* orthorhombic NbPb2LaO6 (Amm2): SevenNet-0+D3(BJ) (machine-learned potential) unit-cell volume (Z = 2) 357.0 Å³
* orthorhombic Ge3Si2C3 (Fmm2): vdW-DF2 unit-cell volume 476.6 Å³, number of atoms in the cell 32
* Ba3NiO4 (P4/mbm): r²SCAN+U unit-cell volume 288.3 Å³, number of atoms in the cell 16
* monoclinic AlCuRu8 (P2/m): r²SCAN unit-cell volume (Z = 2) 268.6 Å³
* hexagonal Ca3TeC3 (P-6m2): MACE-MPA-0 (machine-learned potential) unit-cell volume (Z = 1) 141.5 Å³, volume per atom 20.22 Å³
* rhombohedral AlGaAg (R-3m): PBEsol unit-cell volume (hexagonal axes, Z = 6) 333.6 Å³
* Cd5Se2Te3 (I-4m2): Stillinger-Weber (force field) unit-cell volume 627.3 Å³, number of formula units Z 2
* Ta2Ir2SnSi (Pm): r²SCAN unit-cell volume 445.0 Å³, number of atoms in the cell 24
* triclinic LuS2 (P-1): r²SCAN unit-cell volume 133.4 Å³, number of atoms in the cell 6
* WTaC (R3m): PBEsol unit-cell volume (hexagonal axes, Z = 3) 116.5 Å³
* trigonal MgPb2Se3 (P-3m1): r²SCAN+rVV10 unit-cell volume 156.4 Å³, number of formula units Z 1
* tetragonal AuPdPt4 (P4/mmm): PBEsol unit-cell volume 91.37 Å³, number of formula units Z 1, volume per atom 15.23 Å³
* C15 Pt2Tm: PBE unit-cell volume (24 atoms) 446.9 Å³
* rhombohedral NiPtTi2Ge2 (R3m): CAM-B3LYP unit-cell volume (hexagonal axes) 289.0 Å³, number of atoms in the cell 18
* Sr2EuCaMg2 (I4/mmm): HSE06 (remark: not the ground state) unit-cell volume 981.4 Å³, number of formula units Z 4, volume per atom 40.89 Å³
* orthorhombic Pt3Fe8Mn (Pmmm): r²SCAN (remark: not the ground state; doubtful: it relaxed to a cell whose proportions differ from the given one's by over 8%) unit-cell volume 159.8 Å³, number of formula units Z 1